Simulation summary

When tellurium(IV) oxide (TeO2) (space group I2_12_12_1) is calculated with r²SCAN, the cell volume V (12 atoms) is 200.5 Å³.

When LiN3 (space group C2/m) is calculated with r2SCAN+D3, the cell volume V (Z = 2) is 83.76 Å³ and the volume per atom is 10.47 Å³.